{"compound": "CaF2", "system": "H migration by the interstitial mechanism, fluorite-type, charge +1", "method": "CCSD(T) embedded in RPA+", "remark": "this method missed its lab check", "migration barrier (in all three dimensions) [eV]": 0.46}
{"compound": "4H-SiC", "system": "gold hopping between interstitial positions, 1- charge state", "method": "DFT (r2SCAN)", "remark": "this method missed its lab check", "migration barrier (within the (0 0 1) plane) [eV]": 1.56}
{"compound": "α-quartz GeO2", "system": "vacancy-mediated fluorine diffusion on the oxygen sublattice, 3+ charge state", "method": "RPA+ on HSE06's orbitals", "remark": "The guest and the vacancy have formal charges of one sign, so they may repel, and be kept together only by the definition; In r2SCAN a form with the empty site further from the guest, or the host further rearranged, lies up to 0.2 eV below the lowest compact form; this method missed its lab check", "migration barrier (along [0 0 1]) [eV]": 2.42}
{"compound": "anatase TiO2", "system": "lithium hopping between interstitial positions, 1+ charge state", "method": "RPA+ on r2SCAN's orbitals", "remark": "this method missed its lab check", "migration barrier (in all three dimensions) [eV]": 0.57}
{"compound": "CrB-type YSi", "space_group": "Cmcm", "system": "Si migration by the vacancy mechanism, path: the easiest", "method": "r2SCAN on a learned potential's paths", "migration barrier [eV]": 0.95}
{"compound": "zinc-blende ZnSe", "system": "lithium hopping between interstitial positions, 1+ charge state", "method": "RPA+ on r2SCAN's orbitals", "remark": "this method missed its lab check", "migration barrier (in all three dimensions) [eV]": 0.50}
{"compound": "InGaZnO4", "space_group": "P2/m", "system": "B migration by the interstitial mechanism, ordered crystalline, charge +3", "method": "DFT (r2SCAN)", "migration barrier (along [0 1 0]) [eV]": 1.33, "upper bound on the migration barrier (within the (0 0 1) plane) [eV]": 1.60, "upper bound on the migration barrier (in all three dimensions) [eV]": 4.15}